Simulation summary

1. C20H44N4NiO4P2S4 in P-1: r2SCAN+rVV10 nearest neighbours (N–H) 1.02 Å, nearest neighbours (H–C) 1.09 Å, nearest neighbours (N–C) 1.32 Å, nearest neighbours (C–O) 1.46 Å, nearest neighbours (P–O) 1.58 Å, nearest neighbours (C–S) 1.73 Å
2. AlCuGeS4 in I-4: r2SCAN (remark: signs depend on the cell's orientation) second-harmonic coefficient (d31) 12.0 pm/V, second-harmonic coefficient (d14) 11.4 pm/V
3. R-3m RbLuSe2(0001) on I4/mmm Ba2HfS4(001): r2SCAN+rVV10 work of separation 0.230 J/m², shortest distance across 3.39 Å, interface dipole -1.49 eV
4. Ga3CuRh4La2 in P-4m2: r2SCAN unscreened plasma energy of free electrons 3.04 eV, least unscreened plasma energy over polarisations 2.04 eV, lowest plasmon 13.02 eV, plasmonic quality −ε1/ε2 at 633 nm 0.06, sunlight absorbed by an opaque piece 41 %, daylight through a 10 nm film 22 %
5. AuSc4C2As in P-6m2: r2SCAN reflectance (450 nm) 55 %, reflectance (550 nm) 55 %, reflectance (633 nm) 49 %, reflectance (650 nm) 48 %
6. HfSe2(0001) (P-3m1)/ZnS(0001)A (P63mc) stack: r2SCAN+rVV10 work of separation 0.125 J/m², shortest distance across 2.49 Å, interface dipole -0.145 eV
7. Gd3CI3 in P21/m: r2SCAN+rVV10 shifted to the HSE06 gap refractive index at 589 nm (along b) 1.68, refractive index at 589 nm (at 27° from c) 2.05, refractive index at 589 nm (at 25° from a) 2.90
8. Nb2CaO6 in C2/m, temp. 600 K: r2SCAN frequency below which heat is carried (50%) 79 cm-1, frequency below which heat is carried (90%) 451 cm-1
9. Nb4Ta2C3As3 in C2/c: r2SCAN plasma frequency 4.54 eV, rms Fermi velocity 5.96 ×10⁵ m/s, resistivity times mean free path 14.8 ×10⁻¹⁶ Ω m², lowest plasma frequency 4.37 eV, highest plasma frequency 4.78 eV, resistivity times mean free path along best axis 14.0 ×10⁻¹⁶ Ω m²
10. CuLaO3 in Pm-3m: spin-polarised G0W0 from HSE06 (with r2SCAN+U's spin-orbit coupling added) splitting of the conduction edge between the spins by G0W0 from HSE06 with spin-orbit coupling 0.00 eV, band gap by G0W0 from HSE06 with spin-orbit coupling 2.07 eV, margin from the conduction edge up to the lowest empty d level by G0W0 from HSE06 with spin-orbit coupling 0.00 eV
11. MoHfBa2O6 in Fm-3m: AM05 density of states within about 0.2 eV of the Fermi level 0.443 states/eV per atom
12. AsSe2 in P21: r2SCAN+rVV10 nearest neighbours (Se–Se) 2.34 Å, nearest neighbours (As–Se) 2.38 Å